| compound | space group | method | mean atomic volume [Å^3/atom] |
|---|---|---|---|
| cubic ZnSc$_7$N$_8$ | Fm$\bar{3}$m | r2SCAN | 11.3 |
| KAg2CrCl6 | R3 | r²SCAN+U+rVV10 | 24.2 |